Simulation summary

| crystal | space group | theory | result |
|---|---|---|---|
| MnAs2Se2 | P-3m1 | vdW-DF-cx | unit cell volume (5 atoms) 105.3 Å³ |
| VO2Br | P4/mmm, tetragonal | PBE | unit cell volume (4 atoms) 68.48 Å³ |